Computed values

In2PoSe2 in I41md; r2SCAN+rVV10; unit cell volume 681.6 Å³; number of formula units Z 4; volume per atom 34.08 Å³
CdS3Se2Zn4 in I-4m2; PET-OMat-S (machine-learned potential); volume of the unit cell 452.0 Å³; number of formula units Z 2
Mg3ScZr3 in Cmcm; SOGGA11; volume of the unit cell (28 atoms) 680.5 Å³
Cs4Ca2Cl4IBr3 in Amm2; r2SCAN; volume of the conventional unit cell 1085 Å³; number of formula units Z 2
La2Pt2Zn in C2/m; optPBE-vdW; unit cell volume (Z = 2) 234.2 Å³
KNi2MnCrF12 in Pmm2; r2SCAN+U; cell volume (17 atoms) 231.0 Å³
GaIr2NiSi2Ti3 in Amm2; MACE-MPA-0 (machine-learned potential); unit-cell volume (Z = 2) 255.2 Å³
Ag4GeSe6Si in Cm; r2SCAN; volume of the conventional unit cell (24 atoms) 605.5 Å³
In4NPSb2 in Amm2; r2SCAN; unit cell volume 432.6 Å³; number of formula units Z 2
Ag3GaO3 in R32; SevenNet-0 (machine-learned potential); volume of the conventional unit cell (hexagonal axes, 21 atoms) 321.5 Å³
Ga6Mg in P4/nbm; r2SCAN; unit-cell volume (Z = 2) 261.9 Å³; volume per atom 18.71 Å³
Co2Ge4OsTe2 in Pbca; r2SCAN; unit cell volume 660.2 Å³; number of atoms in the cell 36
AlC2InV4 in P-6m2; HSE03; unit cell volume (8 atoms) 98.85 Å³
alpha-BaZrP2O8 in C2/m; r2SCAN; volume of the unit cell 360.8 Å³; number of atoms in the cell 24
MoNSiW in Pmm2; PBEsol; conventional cell volume 50.43 Å³; number of formula units Z 1
AlN2Sc4Sn in P-6m2; r2SCAN; cell volume V (Z = 1) 132.3 Å³
GeSi3Sn2 in Imm2; PBEsol; volume of the conventional unit cell (12 atoms) 299.0 Å³; volume per atom 24.91 Å³
Cd5HgS5Se in P3m1; PBEsol; volume of the conventional unit cell 304.4 Å³; number of atoms in the cell 12
AuGa5 in P-62m; PET-OMat-S (machine-learned potential); unit cell volume 113.6 Å³; number of atoms in the cell 6; volume per atom 18.93 Å³
Al3CoIrNi in P4mm; PET-OMat-S (machine-learned potential); volume of the conventional unit cell 75.00 Å³; number of atoms in the cell 6
CuLa2RuZn4 in Amm2; HSE06; unit cell volume 315.9 Å³; number of atoms in the cell 16
CsNp2Se6 in C2/m; r2SCAN+rVV10; cell volume V (18 atoms) 555.5 Å³
Cu2GeTe4Tl2 in Fmm2; HSE06; unit cell volume 1024 Å³; number of atoms in the cell 36; volume per atom 28.44 Å³
Al2Ge4O11 in P-1; MACE-MPA-0+D3(BJ) (machine-learned potential); cell volume V 237.8 Å³; number of atoms in the cell 17
SeTe2Zn3 in C222; MACE-MPA-0 (machine-learned potential); unit cell volume (12 atoms) 298.3 Å³
NdRuSi2 in P21/m; r2SCAN; unit-cell volume 147.8 Å³; number of formula units Z 2
Ba3Cd3SbAs2H3 in R3; r2SCAN; unit cell volume (hexagonal axes, Z = 3) 871.3 Å³
zinc-blende MgSe in F-43m; PBEsol; unit cell volume (8 atoms) 209.7 Å³
As2SbSn4 in I-42m; r2SCAN+rVV10; unit cell volume 416.5 Å³; number of atoms in the cell 14; volume per atom 29.75 Å³
O6PbSrTi2 in Imm2; PBE; cell volume 252.9 Å³; number of atoms in the cell 20; volume per atom 12.65 Å³
Al2In3NP4 in Cm; PBEsol; unit-cell volume (Z = 2) 418.1 Å³; volume per atom 20.90 Å³
Pt2SbAs in P-6m2; PBEsol; unit cell volume 76.60 Å³; number of formula units Z 1; volume per atom 19.15 Å³